crystal; symmetry; functional; result
BaSrTe2; P4/mmm; r2SCAN+rVV10; "E_hull 24 meV atom⁻¹; cohesion energy 4.35 eV per atom; density ρ 4.95 g/cm³; ΔH_f (incl. SOC) -2.045 eV per atom"
ordered Ba0.5Sr0.5PtGa; P-3m1; DFT (r2SCAN); "⟨q_Bader⟩(Ba) 1.27 e; ⟨q_Bader⟩(Sr) 1.41 e; ⟨q_Bader⟩(Pt) -1.48 e; ⟨q_Bader⟩(Ga) 0.14 e"